First-principles data

r2SCAN meta-GGA gives Sr3Ga8Al3 (Immm) a nearest neighbours (Ga–Al) of 2.65 Å, a nearest neighbours (Ga–Ga) of 2.65 Å and a nearest neighbours (Sr–Ga) of 3.19 Å.
r2SCAN+rVV10 gives C12H10CuN4O4 (P21/c) a mean Bader basin volume (Cu) of 11.7 Å³, a mean Bader basin volume (C) of 10.8 Å³, a mean Bader basin volume (O) of 14.2 Å³, a mean Bader basin volume (N) of 9.9 Å³ and a mean Bader basin volume (H) of 6.0 Å³.
HSE06 with spin–orbit coupling gives negative charge carriers (e⁻) in Ba3Bi2O8 (No. 166) a Seebeck coefficient at 300 K (doping 1e+18 per cm³) of -372 μV/K, a Seebeck coefficient at 300 K (doping 1e+19 per cm³) of -185 μV/K and a Seebeck coefficient at 300 K (doping 1e+20 per cm³) of -56 μV/K.
PET-OMat-S (machine-learned potential) gives BaInPt2 (No. 166) a lowest optical phonon at the zone centre (negative if imaginary) of 57.04 cm⁻¹.
r2SCAN+rVV10 gives AuCsTe3Th (No. 63) an energy above hull of 0.0 meV/atom, a cohesive energy of 4.26 eV/atom, a density of 7.22 g/cm³ and a formation energy with spin-orbit coupling of -1.179 eV/atom.
DFT (PBEsol) gives a (110) film of Y5RuCu4 (about 7 Å thick) a work function of 3.4 eV.
HISS predicts that a thin (001)-oriented layer of RbSe2Ti (about 8 Å thick (on the ordered crystal's own axes), with Te for the outermost Se) has a calculated band gap of 2.0 eV.
r2SCAN+U predicts that F4FeMg (No. 65) has a largest spin moment within a sphere of 3.48 μB.
r2SCAN meta-GGA gives the (100) surface of CS2Se3Y6 (No. 12) (9.5 Å film) a work function of 3.4 eV.
MS2 gives A15 Cr3Si a bulk modulus of 269 GPa.
r2SCAN+rVV10 gives AsKNa2S4 (No. 121) a nearest neighbours (As–S) of 2.17 Å, a nearest neighbours (Na–S) of 2.73 Å and a nearest neighbours (K–S) of 3.34 Å.
r2SCAN meta-GGA gives BaCaO6Zr2 (No. 65) an energy above hull of 80 meV/atom, a cohesive energy of 6.77 eV/atom and a density of 5.35 g/cm³.
r2SCAN+rVV10 predicts that Ho(10-10) deposited on PtP2(100) has a shortest distance across of 2.66 Å and an interface dipole of -1.83 eV.
r2SCAN+rVV10 predicts that La2YZrO (P4/mmm) has an electrons per atom (filled shells, Zr 4d) of 2.8, a band centre from the Fermi level (filled shells, Zr 4d) of -0.92 eV, an electrons per atom (filled shells, O 2p) of 4.8 and a band centre from the Fermi level (filled shells, O 2p) of -5.25 eV.
r2SCAN meta-GGA gives RbK3P2O7 (C2221) a mean Bader charge (Rb) of 0.88 e, a mean Bader charge (K) of 0.87 e, a mean Bader charge (P) of 3.84 e and a mean Bader charge (O) of -1.60 e.
r2SCAN meta-GGA predicts that Al3Mg3RhSi2 (No. 189) has a nearest neighbours (Al–Si) of 2.57 Å, a nearest neighbours (Rh–Al) of 2.57 Å and a nearest neighbours (Mg–Rh) of 2.70 Å.
r2SCAN+rVV10 predicts that Ir(111) deposited on Ag2SiO3(001) has a shortest distance across of 2.04 Å and an interface dipole of 0.613 eV.
r2SCAN+rVV10 gives Ni4Ru8Ti3V (No. 139) a density of states within about 0.4 eV of the Fermi level of 0.870 states/eV per atom and an energy of mixing from VRu2Ni and TiRu2Ni in the P4/mmm structure of -1.941 meV/atom.
r2SCAN+U shifted to the HSE06 gap gives MoNa5O5 (No. 12) a calculated onset above band gap of 0.15 eV, an onset of direct absorption at 10 per μm of 3.89 eV, a direct absorption at 589 nm of 1.1 per μm and an efficiency of an ideal solar cell 0.5 μm thick by direct absorption of 7.3 %.
RPBE predicts that the (100) surface of antiperovskite InLa3O has an adsorption energy of whole N2 in RPBE of -1.93 eV.
r2SCAN meta-GGA gives CrO6PdTi (No. 102) (at 300 K) a lattice thermal conductivity of 5.4 W/(m K), an isotopically pure lattice thermal conductivity of 5.4 W/(m K), a lattice thermal conductivity in 100 nm grains of 4.2 W/(m K), a lattice thermal diffusivity of 1.8 mm²/s, an isochoric heat capacity of 3.00 MJ/(m³ K) and a heat capacity weighted anharmonic linewidth percent of frequency of 2.9.
rev-vdW-DF2 predicts that Al2GeMgO6 (No. 164) (-2.4% biaxial strain in the (0001) plane, other dimensions held) (remark: doubtful: the gap is so narrow that the bands may be inverted) has a mean electron effective mass of 0.43 m_e.
r2SCAN meta-GGA predicts that Li4P4O8N4H4·4H2O (No. 2) has a gap slope with pressure of 118 meV/GPa, a calculated gap slope with log volume of -4.12 eV, a calculated least direct gap slope with log volume of -4.31 eV and a hydrostatic bulk modulus of 34.8 GPa.
r2SCAN meta-GGA gives AgLi3Pu2Se6 (No. 12) an electron density of states mass of 10 m_e, an effective density of conduction states at 300 K of 8.5e+20 per cm³, a distance to the next conduction band of its spin of 0.00 eV, a hole mass of 1.7 m_e, a hole density of states mass of 2.6 m_e and an effective density of valence states at 300 K of 1e+20 per cm³.
r2SCAN meta-GGA gives Au4CaLa3 (No. 139) a volume of 26 Å³/atom.
r2SCAN shifted to the HSE06 gap predicts that Bi2Ge2O7 (No. 12) has an onset of direct absorption at 1 per μm of 4.24 eV, a calculated onset above band gap of 1.09 eV, an onset of direct absorption at 10 per μm of 4.64 eV, a direct absorption at 589 nm of 0.00 per μm and an efficiency of an ideal solar cell 0.5 μm thick by direct absorption of 0.4 %.
r2SCAN+rVV10 predicts that Cl6KRuTl2 (No. 59) has a sizes of spin moments (with spin-orbit coupling, Ru) of 0.71 μB.
r2SCAN with spin–orbit coupling predicts that p-type conduction in AgInSe2 (No. 166) (remark: The undoped crystal's own electrons and holes change the coefficient by 10 μV/K or more up to 10²¹ per cm³ at 300 K, up to 10²¹ at 600 K and up to 10²¹ at 900 K, and the second set's often at heavier doping and lower temperature too. Those values hang on the overlap, and on giving electrons and holes the same relaxation time. r2SCAN can close a real gap. HSE06 gives these bands a gap of 0.15 eV) has a Seebeck coefficient at 600 K (doping 1e+18 per cm³) of 38 μV/K, a Seebeck coefficient at 600 K (doping 1e+19 per cm³) of 40 μV/K, a Seebeck coefficient at 600 K (doping 1e+20 per cm³) of 56 μV/K and a Seebeck coefficient at 600 K (doping 1e+21 per cm³) of 115 μV/K.
r2SCAN meta-GGA gives BaN4Np2 (No. 227) a magnetisation of 0.37 T.
r2SCAN meta-GGA gives AlO2Pd (No. 166) a states at the Fermi level per eV per atom of its element (Pd 4d) of 0.32, a states at the Fermi level per eV per atom of its element (Al 3p) of 0.002 and a states at the Fermi level per eV per atom of its element (O 2p) of 0.026.
HSE06 hybrid DFT gives the (100) surface of K2SrP4O12 (I-4) (ending in O over half a plane of O, P, 3 O, P and O, from the bulk band edges) a surface electron affinity of 2.8 eV.
r2SCAN+rVV10 gives the (100) surface of LaPb4Se6Tl (No. 141) a surface energy of 0.3 J/m2.